tetragonal nickel palladium silicide (NiPdSi) in P4/nmm, No. 129; r2SCAN; total magnetic moment: 0.00 μB per formula unit
O3-type NaCrS2 in R-3m; B3LYP; total magnetic moment: 3.0 μB per formula unit
orthorhombic PtGeO3 in Pnma, No. 62; r2SCAN; total magnetic moment: 0.00 μB per formula unit
tetragonal K2BrCl in I4_1/amd, No. 141; HSEsol; total magnetic moment: 0.00 μB per formula unit
cubic LiPd3 intermetallic in Pm-3m, No. 221; r2SCAN; total magnetic moment: 0.00 μB per formula unit
orthorhombic MgSbAs in I2_12_12_1, No. 24; r2SCAN+rVV10; total magnetic moment: 0.00 μB per formula unit
hexagonal iron monoantimonide (FeSb) in P6_3/mmc, No. 194; LAK (remark: not the ground state); total magnetic moment: 2.80 μB per formula unit
tetragonal dicobalt boride (Co2B) in I4/mcm, No. 140; PBEsol; total magnetic moment: 1.75 μB per formula unit